First-principles data

Sc3IrIn2 [Cmmm] by DFT (r2SCAN) => lightness in the CIE L*a*b* color space 75, a* (CIELAB colour) 1, yellowness (b*) 1, C*ab 1
Sc2RuSi2 [C2/m] by DFT (r2SCAN) => lightness in the CIE L*a*b* color space 73, a* (CIELAB colour) 2, yellowness (b*) 0.00, C*ab 2
YSb3 [Pmm2] by r²SCAN+rVV10 => lightness in the CIE L*a*b* color space 80, a* (CIELAB colour) -1, yellowness (b*) -2, C*ab 3
ScMgAu6 [C2/m] by DFT (r2SCAN) => lightness in the CIE L*a*b* color space 82, a* (CIELAB colour) 0.00, yellowness (b*) 6, C*ab 6
Nb2C (diniobium carbide) [Pnnm] by DFT (r2SCAN) => lightness in the CIE L*a*b* color space 77, a* (CIELAB colour) -2, yellowness (b*) 2, C*ab 3
HfVAl2 [P4/mmm] by DFT (r2SCAN) => lightness in the CIE L*a*b* color space 78, a* (CIELAB colour) 1, yellowness (b*) 2, C*ab 2
Mg5Pd2AuIn2 [P4/mbm] by DFT (r2SCAN) => lightness in the CIE L*a*b* color space 93, a* (CIELAB colour) -1, yellowness (b*) 4, C*ab 5
YRh3 [R-3m] by DFT (r2SCAN) => lightness in the CIE L*a*b* color space 84, a* (CIELAB colour) 1, yellowness (b*) 4, C*ab 4
Ta4NiGe [P4/mcc] by DFT (r2SCAN) => lightness in the CIE L*a*b* color space 79, a* (CIELAB colour) -2, yellowness (b*) 2, C*ab 2
Sc2HfTiP4 [P2/m] by DFT (r2SCAN) => lightness in the CIE L*a*b* color space 68, a* (CIELAB colour) -1, yellowness (b*) -1, C*ab 1
Sc3Rh2Ge4 [C2/m] by DFT (r2SCAN) => lightness in the CIE L*a*b* color space 76, a* (CIELAB colour) 0.00, yellowness (b*) 1, C*ab 1
Ti2Co2Ga [Immm] by DFT (r2SCAN) => lightness in the CIE L*a*b* color space 81, a* (CIELAB colour) -1, yellowness (b*) 1, C*ab 1
Pb2P3O10 [Cm] by DFT (r2SCAN) => lightness in the CIE L*a*b* color space 32, a* (CIELAB colour) 2, yellowness (b*) -2, C*ab 3
Rh2NiSn [I4/mmm] by DFT (r2SCAN) => lightness in the CIE L*a*b* color space 82, a* (CIELAB colour) 0.00, yellowness (b*) 5, C*ab 5
La4PtPSe2 [P2/m] by r²SCAN+rVV10 => lightness in the CIE L*a*b* color space 55, a* (CIELAB colour) -6, yellowness (b*) -7, C*ab 9
BaPdSn6 [P4/mmm] by DFT (r2SCAN) => lightness in the CIE L*a*b* color space 83, a* (CIELAB colour) 1, yellowness (b*) -1, C*ab 1